compound; space group; case; theory; perpendicular strain ε_⊥ along the (0001) normal [%]
Al2O3; R3m; (0001) in-plane biaxial strain of +1.5%; r²SCAN; -0.751